Calculated properties

[r2SCAN meta-GGA] Ga4Au4Ba in P4_2/nmc: volume of the conventional unit cell (18 atoms) = 374.9 Å³
[DFT (PBE)] Y3CaH5 in P4/nmm: cell volume V (Z = 2) = 295.7 Å³